Simulation summary

compound & symmetry & method & result \\
\hline
TlPdSb2O8 & P-1 & r²SCAN & volume of the unit cell (12 atoms) 147.0 Å³ \\
Hg3SSe2 & P3m1 & GAM & volume of the unit cell 375.3 Å³; number of atoms in the cell 12; volume per atom 31.28 Å³ \\
Zr2NiAl8 & P4/mmm & GGA-PBEsol & volume of the unit cell 179.2 Å³; number of atoms in the cell 11 \\
ZnTa2O5 & Cmcm & r²SCAN & volume of the unit cell (Z = 4) 402.6 Å³; volume per atom 12.58 Å³ \\
KYI3 & P6_322 & r²SCAN & volume of the unit cell 456.6 Å³; number of atoms in the cell 10 \\
Hf2Ir2Co2InSn & P-4m2 & PET-OMat-S (machine-learned potential) & volume of the unit cell (Z = 1) 134.8 Å³ \\
selenium & P4_2/mnm & HSE06+D3(BJ) & volume of the unit cell (4 atoms) 99.71 Å³ \\
sodium pentasulfide & C2/m & SevenNet-l3i5 (machine-learned potential) & volume of the unit cell (Z = 2) 312.9 Å³; volume per atom 22.35 Å³ \\